Simulation summary

[r2SCAN] YIrC [P42/mmc]: conventional cell volume = 99.30 Å³, number of formula units Z = 2, volume per atom = 16.55 Å³
[r2SCAN] NaAg4F5 [I4/m]: cell volume V (20 atoms) = 274.2 Å³
[r2SCAN] Re3PtS4Te4 [R3m]: unit-cell volume (hexagonal axes) = 842.3 Å³, number of atoms in the cell = 36, volume per atom = 23.40 Å³
[PET-MAD-S 1.6 (machine-learned potential)] CuAgCdSnSe2Te2 [P1]: conventional cell volume (8 atoms) = 232.1 Å³, volume per atom = 29.02 Å³
[PBEsol] Pb4Se3S [Cm] (remark: doubtful): conventional cell volume (16 atoms) = 570.0 Å³
[PBEsol] LuSeF [Cmcm]: unit cell volume (Z = 4) = 241.7 Å³
[LDA] In2GaAlP3As [Cm]: unit cell volume = 370.8 Å³, number of formula units Z = 2
[r²SCAN+U] FrFeVF6 [Imma]: conventional cell volume (36 atoms) = 588.2 Å³
[PBEsol] VPd6In [P4/mmm]: volume of the unit cell (8 atoms) = 118.5 Å³, volume per atom = 14.81 Å³
[PBE] CuAlTeS [Pnma]: unit-cell volume (Z = 4) = 418.2 Å³
[PBEsol] Hg5S2Se3 [R3m]: unit-cell volume (hexagonal axes, 30 atoms) = 822.3 Å³, volume per atom = 27.41 Å³
[PBEsol] U2N2Se [P-3m1]: cell volume V (5 atoms) = 83.21 Å³
[r2SCAN] Mg3Zn2O5 [I4/mmm]: cell volume (20 atoms) = 189.3 Å³
[HISS] Cd3Al2GaBi3Te3 [Cm]: unit cell volume = 790.9 Å³, number of formula units Z = 2
[PET-OMat-S (machine-learned potential)] BaVNiAsP [C2221]: unit-cell volume (20 atoms) = 409.8 Å³, volume per atom = 20.49 Å³
[PBEsol] ReFe3 [P63/mmc]: unit cell volume = 87.72 Å³, number of atoms in the cell = 8